We ran r²SCAN on Ti4GeSb7 (Pm) and found that its volume per atom is 21.2 Å³/atom.

We ran r2SCAN+rVV10 on RbYMgTe3 (Cmcm) and found that its volume per atom is 35.3 Å³/atom.